Simulation summary

PBEsol+DMFT run on Ta3Mo3Sb2 (space group R32), on the lattice of V3Mo3Sb2 finished: γel = 9.376 mJ/(mol K²)
PBEsol+DMFT run on TaIrCo4 (space group F-43m), +1.5% biaxial strain in the (001) plane, other dimensions held finished: γel = 81.18 mJ/(mol K²)
PBEsol+DMFT run on VPSe (space group Immm), +2.25% biaxial strain in the (001) plane, other dimensions held finished: γel = 14.682 mJ/(mol K²)
PBEsol+DMFT run on Bi2CuO4 (space group I4/mmm), (100) surface plane, 5.9 Å film finished: γel = 5.068 mJ/(mol K²)
PBEsol+DMFT run on TaMoN (space group P4/nmm) finished: γel = 1.779 mJ/(mol K²)
PBEsol+DMFT run on Co4ZnGa3 (space group P4/mmm), (110) surface plane, 6.0 Å film finished: γel = 43.936 mJ/(mol K²)
PBEsol+DMFT run on TaCrW2C3 (space group R3m), at 6 GPa finished: γel = 10.962 mJ/(mol K²)
PBEsol+DMFT run on TaW3Nb (space group Fmm2) finished: γel = 6.385 mJ/(mol K²)
PBEsol+DMFT run on BaPbHfNbO6 (space group P4/nmm) finished: γel = 11.15 mJ/(mol K²)
PBEsol+DMFT run on Hf2FeIr2NiAl2 (space group P-4m2) finished: γel = 14.064 mJ/(mol K²)
PBEsol+DMFT run on Ti3Si4 (space group I4/mmm), on the lattice of W3Si4 finished: γel = 17.199 mJ/(mol K²)
PBEsol+DMFT run on MgScTi4Co6 (space group I4/mmm), at 10 GPa finished: γel = 36.02 mJ/(mol K²)
PBEsol+DMFT run on Ti3Cu4 (space group I4/mmm) finished: γel = 16.163 mJ/(mol K²)
PBEsol+DMFT run on W3RhAl4 (space group Cmmm) finished: γel = 9.880 mJ/(mol K²)
PBEsol+DMFT run on TaNi (space group P4/mmm), on the lattice of TaPt finished: γel = 6.000 mJ/(mol K²)
PBEsol+DMFT run on LuCoC (space group P42/mmc) finished: γel = 14.343 mJ/(mol K²)